Computed values

Formula; Space group; Theory; Result
Ta2Co2AlSb; I-42d; DFT-r2SCAN; "density of states effective mass for electrons 2.1 m_e; Nc at 300 K 7.7e+19 per cm³; E_CB2 − E_CB1 0.00 eV; hole mass 0.82 m_e; hole density-of-states effective mass 1.4 m_e; effective valence band density of states (300 K) 4.3e+19 per cm³"
Na6NiF8; Fm-3m; r2SCAN+U; "density of states effective mass for electrons 6.0 m_e; Nc at 300 K 3.7e+20 per cm³; energy offset of the next same-spin conduction band 0.07 eV; separation between Ec↑ and Ec↓ 0.27 eV; hole mass 27 m_e; hole density-of-states effective mass 33 m_e"
Mg30MnTiO32; P4/mmm; r2SCAN+U; "density of states effective mass for electrons 0.26 m_e; Nc at 300 K 3.3e+18 per cm³; energy offset of the next same-spin conduction band 0.42 eV; separation between Ec↑ and Ec↓ 0.04 eV; hole density-of-states effective mass 18 m_e; effective valence band density of states (300 K) 1.9e+21 per cm³"
Bi3AsO7; C222_1; DFT-r2SCAN; "density of states effective mass for electrons 0.54 m_e; Nc at 300 K 1e+19 per cm³; E_CB2 − E_CB1 0.52 eV; hole mass 1.5 m_e; hole density-of-states effective mass 3.0 m_e; effective valence band density of states (300 K) 1.3e+20 per cm³"